Q: What does DFT-r2SCAN give for CaSi7P10 (space group P1)?
A: The calculated density is 2.49 g/cm³, the energy relative to competing phases is 22 meV/atom and the E_coh is 4.11 eV atom⁻¹.

Task: estimate the DFT-r2SCAN result for MgBa2SeO6 (space group No. 225) (at a temperature of 300 K).
Answer: force from third-order IFCs as % of that from second-order IFCs at classical thermal displacements 13, 4ph percentage of the scattering rate of heat-carrying modes 7 and percent of lattice heat conduction due to interband phonon tunneling 3

Q: What does DFT-PBEsol give for an aluminum substitutional on lead (Al(Pb)) in PbCaSr2S4 (space group No. 10) (x_Al = 16.7%)?
A: The net spin magnetic moment per cell is 1 μ_B and the maximum atom-resolved spin moment is 0.373 μ_B.

Task: estimate the DFT-PBEsol result for Heusler SnPd2Ti.
Answer: wavenumber of the lowest-lying optical phonon at the Brillouin zone centre (negative if imaginary) 89.59 cm⁻¹

Q: What does DFT-r2SCAN give for Nb2CuTe4 (space group No. 6)?
A: The electric field gradient Vzz at Cu is -1.40 ×10²¹ V/m², the EFG asymmetry parameter η at the Cu site is 0.07, the absolute value of eQV_zz/h at the copper nucleus is 7.46 MHz and the highest pure quadrupole resonance frequency of copper is 3.73 MHz.

Task: estimate the DFT (LDA) result for Ca6SeS5 (space group No. 189).
Answer: formation energy per atom -2.4 eV atom⁻¹

Q: What does r2SCAN+rVV10 give for Au2SiTe4 (space group No. 121)?
A: The C11 is 43.2 GPa, the C12 is 32.8 GPa, the C13 is 37.4 GPa, the C33 is 65.5 GPa, the C44 is 16.1 GPa and the C66 is 9.6 GPa.

Q: What does DFT-PBEsol give for GaCo4Ti (space group No. 216)?
A: The magnetic moment per atom is 0.3 μ_B/atom.

Q: What does DFT-HSE06 give for GaAgSeTe (space group No. 9) (at 1.5 GPa)?
A: The calculated minimum direct band gap is 1.333 eV.

Q: What does DFT-r2SCAN give for Cu2BS3 (space group Cmc21)?
A: The ε′(633 nm) is 2.6 and the imaginary permittivity ε″ at 633 nm is 0.71.

Q: What does r2SCAN+rVV10 shifted to the HSE06 gap give for Rb3OI (space group No. 194)?
A: The refractive index in the long-wavelength limit is 1.75, the ε∞ is 3.06, the RI at 589 nm is 1.84, the long-wavelength Δn is 0.009, the birefringence value (Δn) at λ = 589 nm is 0.001 and the E_onset (direct absorption, α = 1/μm) is 1.96 eV.

Q: What does DFT-HSE06 give for an arsenic substitutional on tantalum (As(Ta)) in amorphous O71.43Ta28.57 (mean of the individual site values) (remark: this method failed its lab check; a learned potential made the glass)?
A: The effective Hubbard correlation energy U of the defect in the -1 charge state is -1.64 eV.

Q: What does SevenNet-0 (machine-learned potential) give for MgBa3O (space group No. 221)?
A: The wavenumber of the lowest-lying optical phonon at the Brillouin zone centre (negative if imaginary) is 51.80 cm⁻¹.

Q: What does r2SCAN+U+rVV10 give for RhMnKCl6 (space group No. 149)?
A: The mean atomic volume is 26 Å³/atom.

Task: estimate the HISS result for ordered RhBiSe0.5S0.5 (space group No. 4).
Answer: CBM effective mass 1.16 m0

Q: What does DFT-r2SCAN give for the (101) face of ordered CuIn0.5Ga0.5S2 (space group No. 82) (top layer Cu, then S and Cu, from the bulk band edges)?
A: The surface ionization potential (IP) is 5.3 eV.

Task: estimate the DFT-HSE06 result for Ca3BN3 (space group No. 176).
Answer: magnetic moment per atom 0.0 μ_B/atom

Q: What does DFT-r2SCAN give for Mn4MoSiC (space group No. 36)?
A: The electronic DOS at the Fermi energy is 0.26 per eV per atom.

Task: estimate the DFT-r2SCAN result for Eu3CaMg2 (space group P4/mmm).
Answer: electronic DOS in a window of about ±0.4 eV centered on the Fermi energy 2.381 states/eV per atom, spin polarization near the Fermi level 63.46 % and maximum atom-resolved spin moment 7.136 μ_B

Q: What does DFT-PBEsol give for TaBiCa2O6 (space group No. 12)?
A: The calculated density is 6.801 g/cm³, the mean nearest-neighbor separation is 2.090 Å, the length of lattice vector a is 9.864 Å, the lattice parameter b is 5.841 Å, the length of lattice vector c is 5.754 Å and the interaxial angle β in the conventional cell is 123.5 deg.

Q: What does r2SCAN+rVV10 give for KRbTeSe4 (space group No. 8)?
A: The formation energy per atom is -0.7 eV atom⁻¹.

Q: What does r2SCAN+rVV10 give for RbC2N2I3 (space group No. 59)?
A: The shear elastic modulus is 4.7 GPa, the Young's modulus (Y) is 12.4 GPa, the Poisson ratio (ν) is 0.32, the calculated density is 3.72 g/cm³, the incompressibility K is 10.6 GPa and the universal elastic anisotropy index is 2.7.

Q: What does r2SCAN+rVV10 shifted to the HSE06 gap give for C14H20N6O8S2Zn (space group No. 2)?
A: The calculated absorption onset relative to the band gap is 0.03 eV, the E_onset (direct absorption, α = 10/μm) is 2.95 eV, the optical absorption coefficient for vertical transitions at a wavelength of 589 nm is 0.00 per μm and the ideal solar conversion efficiency of a 0.5 micron thick PV cell without phonon-assisted absorption is 5.2 %.

Task: estimate the DFT (LDA) result for ordered Ga0.75Al0.25P0.75Sb0.25 (space group No. 8).
Answer: mean atomic volume 22 Å³/atom